DFT results

orthorhombic GaNiNd [Pnma] by r2SCAN meta-GGA => unsigned quadrupole coupling constant (QCC) of Ga 16.6 MHz, highest Ga NQR frequency 9.11 MHz
triclinic Lu2Ge2O7 [P-1], magnesium replacing lutetium (MgLu), on the 2i (0.23, 0.45, 0.24) site by DD-RSH-CAM (remark: further charges may be stable) => (0/−) level relative to the valence band maximum 2.27 eV, (0/−) level's depth below the conduction band minimum 4.64 eV
monoclinic Ti3Ca2O8 [C2/m], electron transport by r2SCAN with spin–orbit coupling => Seebeck coefficient α for a doping density of 1e+18/cm³ at room temperature -672 μV K⁻¹, Seebeck coefficient α for a doping density of 1e+19/cm³ at room temperature -475 μV K⁻¹, Seebeck coefficient α for a doping density of 1e+20/cm³ at room temperature -283 μV K⁻¹, Seebeck coefficient α for a doping density of 1e+21/cm³ at room temperature -119 μV K⁻¹
hexagonal ZnBaGe [P6_3/mmc] by r2SCAN with spin–orbit coupling (remark: The undoped crystal's own electrons and holes change the coefficient by 10 μV/K or more up to 10²¹ per cm³ at 300 K, up to 10²¹ at 600 K and up to 10²¹ at 900 K, and the second set's often at heavier doping and lower temperature too. Those values, of which some even have their sign reversed, hang on the overlap, and on giving electrons and holes the same relaxation time. r2SCAN can close a real gap. HSE06 gives these bands no gap) => Sa (undoped, 300 K) 2 μV K⁻¹, Sa (undoped, 600 K) 4 μV K⁻¹, Sa (undoped, 900 K) 9 μV K⁻¹, Sc (undoped, 300 K) -32 μV K⁻¹, Sc (undoped, 600 K) -59 μV K⁻¹, Sc (undoped, 900 K) -78 μV K⁻¹
monoclinic CuAgLiF6 [C2/c] by HSE06 hybrid DFT => calculated smallest direct gap 2.67 eV
C3H8N4O2S [P21/c] by r2SCAN+rVV10 => main component Vzz of the EFG tensor at S 21.1 ×10²¹ V/m², EFG asymmetry parameter η at the S site 0.55, unsigned quadrupole coupling constant (QCC) of S 35.5 MHz, highest S NQR frequency 18.6 MHz
tetragonal CoAuP [P4/nmm] by HSE06 hybrid DFT => lowest optical-branch frequency at the BZ center (negative for an imaginary mode) 50.47 cm⁻¹
monoclinic Ra2Rb2S3 [C2/m] by DFT-LDA => calculated bandgap energy 1.51 eV
monoclinic FeSbSe [P2_1/c], vacancy on the selenium sublattice (VSe) by r2SCAN with HSE06 band edges => ZPL energy for hole capture by the 0 charge state 0.67 eV, Franck–Condon shift for hole capture at charge 0 0.10 eV, mean phonon energy Eph for capture of a hole by the 0 charge state 19 meV, lower bound on the Huang–Rhys factor S for hole capture in charge state 0 5.5, classical hole capture barrier from the configuration coordinate diagram (initial charge 0) 0.79 eV, luminescence band maximum for radiative capture of a hole by the defect with charge 0 0.57 eV
tetragonal AlInSb2 [P-4m2] by r2SCAN+rVV10 => volume 31.8 Å³ per atom
monoclinic Pd5Ge [C2/m] by DFT (PBEsol) => formation energy per atom -0.33 eV per atom
Hf5Ru6In [Immm] by r2SCAN meta-GGA => average QTAIM charge of Hf 1.60 e, average QTAIM charge of Ru -1.39 e, average QTAIM charge of In 0.34 e
SrCeAg2F8 [Pmmm] by r2SCAN meta-GGA => E_above_hull 25 meV/atom, cohesive energy 4.65 eV per atom, crystal density 5.36 g/cm^3
Cs4GeBr6 [R-3c] by r2SCAN+rVV10 => ab-plane hole mass 4.8 mₑ, mh* along c 16 mₑ
orthorhombic RuBa4H10 [Cmmm] by r2SCAN meta-GGA => magnetic moment per atom 0.00 μB/atom
Ba4SeS2Te [Pmmm] by DFT (PBEsol) => bulk modulus B 40 GPa
hexagonal VZr2C (10-10) surface [P6_3/mmc], film thickness 11.1 Å by DFT (PBEsol) (remark: doubtful: the cells may differ in a second way, such as a distortion that only some of them made, so their differences needn't come from the stated change) => magnetic moment per atom 0.15 μB/atom
tetragonal Pt2SmSi2 (0 0 1) surface [P4/nmm], Sm termination above Pt and, on the other side, Si termination above 2 Pt by r2SCAN meta-GGA => average surface energy of the two slab faces 1.73 J/m^2, mean direction-averaged surface stress (tensile positive) 0.2 N/m
hexagonal Cu9Mn3Pr2P7 [P-6] by r2SCAN meta-GGA (remark: metallic, and in good metals electrons carry most of the heat) => K/G 1.95, longitudinal sound velocity vL 5.38 km s⁻¹, transverse wave speed cT 2.97 km s⁻¹, average acoustic velocity 3.31 km s⁻¹, θD 403 K, minimal lattice thermal conductivity (k_min) 1.1 W/(m K)
monoclinic Ga7InN8 [Cm] by r2SCANh => calculated bandgap energy 2.62 eV
hexagonal PtPdGe [P6_3mc], ε_biax = -1.2% in the (0001) plane by SCAN => DOS within ~0.2 eV of EF 0.318 states/eV per atom
CsCl-type CoSi [Pm-3m] by r2SCAN meta-GGA => reflection dip wavelength λ_dip 520 nm, R at the reflectance dip 45 %
monolayer MoSi2N4 stacked on monolayer MoSSe by r2SCAN+rVV10 => interface binding energy 18.95 meV Å⁻², interlayer spacing 3.376 Å, interface dipole barrier -0.151 eV
monoclinic Ga4Y [P2_1/m] by HSE06 hybrid DFT => volume 19.8 Å³ per atom